Calculated properties

Within r2SCAN meta-GGA, orthorhombic ZnInCrS4 (Imma) (remark: without LO-TO splitting) is found to have a highest-frequency Γ mode without LO–TO splitting of 372 cm^-1.
Co2P3O10 (C2/c) was studied in HSE06 hybrid DFT, where its theoretical bandgap energy equals 0.17 eV.
Within r2SCAN meta-GGA, orthorhombic Zr2IrAu (Amm2) is found to have a mean interband ε″ (800–2500 nm) of 45.
Within r2SCAN + spin-orbit coupling, YTi (Pbcm) is found to have a μ_orb of Ti (spins ∥ b) of -0.012 μ_B.
orthorhombic HfCoSi (Cmcm) was studied in r2SCAN meta-GGA, where its hyperbolic window width equals 0.00 eV and its mean interband ε″ (800–2500 nm) equals 29.
Within r2SCAN+rVV10, rhombohedral Ca2SbAt (R-3m) is found to have an energy separation ΔE to the next valence band of 0.00 eV.
Within HSE06 + spin-orbit coupling, n-type conduction in triclinic Bi3W2SbO12 (P1) is found to have a thermopower at 600 K for a doping level of 1e+18 cm⁻³ of -610 uV/K, a thermopower at 600 K for a doping level of 1e+19 cm⁻³ of -413 uV/K, a thermopower at 600 K for a doping level of 1e+20 cm⁻³ of -220 uV/K and a thermopower at 600 K for a doping level of 1e+21 cm⁻³ of -66 uV/K.
cubic Sc3InO (Pm-3m) was studied in r2SCAN meta-GGA, where its shear modulus equals 68.2 GPa, its elastic modulus (E) equals 168 GPa, its negative ratio of transverse to axial strain equals 0.23, its mass density equals 5.06 g cm⁻³, its B equals 106 GPa and its elastic anisotropy index Aᵁ equals 0.04.
Within DFT (PBEsol), LiAlS2 (P-4m2) is found to have a long-wavelength refractive index n_∞ averaged over polarisation directions of 2.098 and an optical anisotropy Δn (n_e − n_o) of -0.089.
Within r2SCAN meta-GGA, tetragonal Li4Mg2HgTl (P-4m2) is found to have a per-atom electron population of the occupied Hg(5d) states of 9.9, a DOS-weighted average of E − E_F over occupied Hg 5d states of -7.64 eV, a per-atom electron population of the occupied Tl(6s) states of 1.7, a DOS-weighted average of E − E_F over occupied Tl 6s states of -6.75 eV, a per-atom electron population of the occupied Tl(6p) states of 3.6 and a DOS-weighted average of E − E_F over occupied Tl 6p states of -1.74 eV.
Sr4Au2N (I4/mmm) was studied in r2SCAN meta-GGA, where its ρ × λ (worst axis) equals 35.6 ×10⁻¹⁶ Ω m².
tetragonal Rh2CuGa (P4/mmm) was studied in r2SCAN meta-GGA, where its C11 equals 342 GPa, its C12 equals 118 GPa, its C13 equals 185 GPa, its C33 equals 277 GPa, its C44 equals 119 GPa and its C66 equals 33.5 GPa.
Within r2SCAN+rVV10, SrH2(001) on MgH2(110) is found to have a work of separation W_sep of 0.84 J/m², a shortest interatomic distance across the interface of 1.96 Å and an interface dipole potential step ΔV of -1.10 eV.
the (210) orthorhombic Sr2BN2F surface (Pnma) was studied in r2SCAN meta-GGA, where its surface energy γ equals 0.76 J/m².
a RbHoO2(10-14)/cubic ZnS(110) stack was studied in r2SCAN+rVV10 with HSE06 band edges (remark: 4f levels left out), where its valence band offset E_v(RbHoO2) − E_v(ZnS) equals -0.716 eV and its conduction band offset E_c(RbHoO2) − E_c(ZnS) equals 0.944 eV.
Within r2SCAN meta-GGA, CuAuS (Cmcm) is found to have a r2SCAN-BTE κ_l ∥ a at 300 K of 4.22 W m⁻¹ K⁻¹, a κ_ph(300 K) parallel to b from the Peierls–Boltzmann equation at the r²SCAN level of 1.61 W m⁻¹ K⁻¹, a lattice contribution to the c-axis thermal conductivity at 300 K from Boltzmann transport theory at the r2SCAN level of 3.07 W m⁻¹ K⁻¹, a Λ_50 at 300 K (phonon BTE, r2SCAN) of 19.4 nm, an isotope-pure κ_ph at T = 300 K, averaged over directions (BTE, r2SCAN) of 2.98 W m⁻¹ K⁻¹ and a r2SCAN BTE 4ph share of heat-carrying phonon scattering at T = 300 K of 21.2 %.
Within r2SCAN meta-GGA, tetragonal ordered Cd0.5Zn0.5S (I-42d) (remark: signs depend on the cell's orientation) is found to have a r63 Pockels coefficient of -2.70 pm/V and a r41 Pockels coefficient of -2.51 pm/V.
Within r2SCAN meta-GGA, hexagonal Hf4C2BiSb (P-6m2) is found to have a formation energy of -0.75 eV per atom.
hexagonal Mg3PtIn3Ge2 (P-62m) was studied in r2SCAN meta-GGA, where its average atomic basin volume of magnesium from Bader analysis equals 7.1 Å^3, its average atomic basin volume of platinum from Bader analysis equals 29.8 Å^3, its average atomic basin volume of indium from Bader analysis equals 22.4 Å^3 and its average atomic basin volume of germanium from Bader analysis equals 33.4 Å^3.
tetragonal KLiPa2S5 (I4/mcm) was studied in r2SCAN meta-GGA, where its ab-plane effective electron mass equals 7.1 m_e and its electron effective mass along the c axis equals 9.2 m_e.
tetragonal Mn2VGa (P4/mmm) was studied in r2SCAN meta-GGA, where its bulk modulus K equals 104 GPa.
monoclinic ordered Ga0.25Al0.75N (Cm) was studied in r2SCAN meta-GGA, where its mean on-site force constant Φ_ii of Ga equals 320 N/m, its mean on-site force constant Φ_ii of Al equals 346 N/m and its mean on-site force constant Φ_ii of N equals 337 N/m.
Within r2SCAN meta-GGA, tetragonal Zr2TiIr9 (P4/mmm) is found to have a C11 of 449 GPa, a C12 of 224 GPa, a C13 of 223 GPa, a C33 of 450 GPa, a C44 of 219 GPa and a C66 of 222 GPa.
cubic NaClO3 was studied in r2SCAN+D4, where its bulk modulus K equals 32 GPa. As measured, it has a bulk modulus of 25.89 GPa (cubic, 298 K, adiabatic, from single-crystal constants, resonance).
Y3Ag2Ga3 (Cmcm) was studied in r2SCAN meta-GGA, where its orbital-resolved DOS at E_F for Y 4d (eV⁻¹ per Y atom) equals 0.71, its orbital-resolved DOS at E_F for Ag 4d (eV⁻¹ per Ag atom) equals 0.074, its orbital-resolved DOS at E_F for Ga 4s (eV⁻¹ per Ga atom) equals 0.018 and its orbital-resolved DOS at E_F for Ga 4p (eV⁻¹ per Ga atom) equals 0.50.
Within r2SCAN meta-GGA, CaMgGe (Pnma) is found to have a Ca RMS displacement per axis at 298 K of 0.100 Å, a Mg RMS displacement per axis at 298 K of 0.098 Å and a Ge RMS displacement per axis at 298 K of 0.089 Å.
orthorhombic SrMg4InPd2 (Immm) was studied in SevenNet-0 (machine-learned potential), where its bulk modulus K equals 43 GPa.
orthorhombic NbAl (Cmmm) was studied in WC, where its electronic density of states near the Fermi level (within about 0.2 eV) equals 0.475 states/eV per atom, its ⟨v_F⟩ equals 5.238 10⁵ m/s, its directionally averaged bare plasma frequency equals 5.500 eV and its orientation-averaged ρλ product equals 11.19 10⁻¹⁶ Ω m².
monoclinic NaCuRhCl6 (C2/c) was studied in r2SCAN+U, where its convex hull distance ΔE_hull equals 34 meV atom⁻¹ and its mass density equals 3.31 g cm⁻³.
Substitutional Zn on the Si site in sinoite (Si2ON2) was studied in r2SCAN with HSE06 band edges, where its (2-/-) charge transition level above the VBM equals 2.58 eV and its (2-/-) charge transition level below the CBM equals 4.03 eV.
hexagonal TiS (P6_3/mmc) was studied in HSE06 hybrid DFT, where its theoretical bandgap energy equals 0.00 eV.
Within r2SCAN+rVV10, Nb5Si3(101) on TiSb2(110) is found to have a work of separation W_sep of 2.80 J/m², a shortest interatomic distance across the interface of 2.55 Å and a contact potential difference of -1.00 eV.